Computed values

Crystal & Space group & experiment & Theory & Result \\
\hline
Sr3LaMn2Ti2O12 & P1 & - & r²SCAN+U & hull distance 10 meV atom⁻¹; mass per unit volume 5.65 g/cm³ \\
ZnS$_{2}$O$_{6}$·6H$_{2}$O & P$\bar{1}$ & - & r²SCAN+rVV10 & hull distance 34 meV atom⁻¹; energy of cohesion 3.79 eV atom⁻¹; mass per unit volume 2.01 g/cm³ \\
Bi2CmTiNbO9 & P21 & - & r2SCAN meta-GGA & hull distance 0.0 meV atom⁻¹; energy of cohesion 5.84 eV atom⁻¹; mass per unit volume 8.50 g/cm³; total magnetic moment 0.00 μB per formula unit; E$_{form}$ (SOC) -2.547 eV atom⁻¹ \\
NaSCN & Pnma & density = 1.73 g/cm³ & r2SCAN meta-GGA & hull distance 60 meV atom⁻¹; energy of cohesion 4.56 eV atom⁻¹; mass per unit volume 1.79 g/cm³ \\
Pb2PuCl8 & C2/m & - & r²SCAN+rVV10 & hull distance 49 meV atom⁻¹; energy of cohesion 3.58 eV atom⁻¹; mass per unit volume 4.90 g/cm³ \\
URb$_{2}$GeTe$_{4}$ & P2/m & - & r²SCAN+rVV10 & hull distance 50 meV atom⁻¹; energy of cohesion 3.62 eV atom⁻¹; mass per unit volume 5.65 g/cm³; E$_{form}$ (SOC) -0.899 eV atom⁻¹ \\
V$_{2}$PuRbO$_{8}$ & C2/m & - & r²SCAN+U & hull distance 48 meV atom⁻¹; mass per unit volume 4.20 g/cm³ \\
barylite (Be$_{2}$BaSi$_{2}$O$_{7}$) & Pnma & Be2BaSi2O7 (barylite): density = 4.027 g/cm³ & r2SCAN meta-GGA & hull distance 0.0 meV atom⁻¹; energy of cohesion 6.39 eV atom⁻¹; mass per unit volume 4.01 g/cm³ \\
C16H15N3OS & P-1 & - & r²SCAN+rVV10 & hull distance 218 meV atom⁻¹; energy of cohesion 5.01 eV atom⁻¹; mass per unit volume 1.42 g/cm³ \\
C$_{32}$H$_{28}$N$_{4}$NiO$_{8}$ & P$\bar{1}$ & - & r²SCAN+rVV10 & hull distance 162 meV atom⁻¹; energy of cohesion 5.19 eV atom⁻¹; mass per unit volume 1.54 g/cm³ \\
C16H16FN3O4 & P-1 & - & r²SCAN+rVV10 & hull distance 256 meV atom⁻¹; energy of cohesion 4.95 eV atom⁻¹; mass per unit volume 1.55 g/cm³ \\
C16H15ClN2O6 & P-1 & - & r²SCAN+rVV10 & hull distance 310 meV atom⁻¹; energy of cohesion 4.94 eV atom⁻¹; mass per unit volume 1.60 g/cm³ \\